According to DFT (r2SCAN), Ba2PBr in R-3m has a cell volume V (hexagonal axes) of 451.9 Å³, a number of formula units Z of 3 and a volume per atom of 37.66 Å³.

At the GFN1-xTB (tight binding) level, WZr3S2Se6 in P3m1 (remark: doubtful: it relaxed to a cell whose proportions differ from the given one's by over 8%) shows a unit cell volume (12 atoms) of 263.7 Å³.

At the DFT-PBEsol level, CdPt5Pd2 in I4/mmm shows a cell volume V of 243.7 Å³ and a number of formula units Z of 2.

At the DFT (r2SCAN) level, YBiO4 in C2/c shows a volume of the unit cell of 316.5 Å³ and a number of atoms in the cell of 24.

At the PET-MAD-S 1.6 (machine-learned potential) level, RuCoNi2Si8 in R-3m shows a unit cell volume (hexagonal axes) of 479.1 Å³, a number of atoms in the cell of 36 and a volume per atom of 13.31 Å³.

According to DFT (r2SCAN), WPtNi2 in I-4m2 has a cell volume of 102.8 Å³ and a number of atoms in the cell of 8.

At the DFT-PBEsol level, AuZn3 in Pm-3m shows a volume of the unit cell (4 atoms) of 57.24 Å³.

According to optB86b-vdW, WVC2 in P-6 has a volume of the conventional unit cell of 127.4 Å³ and a number of formula units Z of 3.